When thenardite (sodium sulfate) is calculated with DFT (r2SCAN), the vibrational free energy at 50 K is 81 meV atom⁻¹, the vibrational free energy at 100 K is 79 meV atom⁻¹, the vibrational free energy at 200 K is 68 meV atom⁻¹, the vibrational free energy at 298 K is 50 meV atom⁻¹, the vibrational free energy at 600 K is -38 meV atom⁻¹ and the vibrational free energy at 1000 K is -207 meV atom⁻¹.

When Nb2AlC(10-10) [P63/mmc] on top of barium hexafluorosilicate (11-20) [R-3m] is calculated with r2SCAN+rVV10 (remark: this method failed a lab check: work of separation), the ideal work of separation (W_sep) is 0.308 J m⁻².

We ran DFT (r2SCAN) on Au6Ba12Rh (R-3) and found that its average net Bader charge per Ba atom is 1.03 e, its average net Bader charge per Rh atom is -1.89 e and its average net Bader charge per Au atom is -1.75 e.

We ran r2SCAN + SOC on Al2K2O9P2 (P-1) and found that its spin splitting ΔEVB is 0.00 meV, its VB spin-splitting coefficient α is 0.00 eV Å, its conduction-band spin splitting is 0.00 meV and its conduction-band spin-splitting coefficient α is 0.00 eV Å.

When CoIrLa2 (Amm2) is calculated with r2SCAN + SOC, the cobalt orbital moment m_orb for S ∥ c is 0.080 μ_B and the m_orb(Co) for M ∥ a is 0.079 μ_B.

When AuKNa2O2 (Pnnm) is calculated with DFT (r2SCAN), the mass density is 4.87 g/cm3, the energy relative to competing phases is -22 meV atom⁻¹ and the cohesion energy is 3.23 eV per atom.

We ran r2SCAN+rVV10 on La3BiTe2 (Cmmm) and found that its mean imaginary part of the interband dielectric function from 800 to 2500 nm is 2.5.

When TaTe5 (Cmcm) is calculated with vdW-DF3-opt2, the mass density is 7.46 g/cm3, the energy relative to competing phases is 52 meV atom⁻¹ and the total DOS at the Fermi energy is 0.49 per eV per atom.

When NiAuF6 (R-3) is calculated with r2SCAN+U, the mh (∥ ab) is 5.8 mₑ and the hole effective mass along the c axis is 3.8 mₑ.

We ran r2SCAN with HSE06 band edges on O on F's site in SrMgZnF6 (P-31c) and found that its number of unpaired electrons (q = +1) is 2, its number of unpaired electrons (q = 0) is 1 and its number of unpaired electrons (q = -1) is 0.00.

We ran r2SCAN+rVV10 on K6HBr3Cl2 (C2/m) and found that its magnitude of e²qQ/h at the Cl site is 1.74 MHz and its highest pure quadrupole resonance frequency of chlorine is 0.871 MHz.

We ran DFT (r2SCAN) on CoIrPt (I4mm) and found that its absorption cross section per unit volume of a small sphere in water from 400 to 700 nm is 8.9 μm²/μm³ and its absorption cross section per unit volume of a small sphere in water from 700 to 1350 nm is 2.2 μm²/μm³.